Simulation summary

We ran PBE+SOC on D022 VAl3 (space group I4/mmm) and found that its computed band gap is 0.0 eV.
When Tl2LiF3 (space group Cmcm, no. 63) is calculated with HSEsol, the computed band gap is 3.2 eV.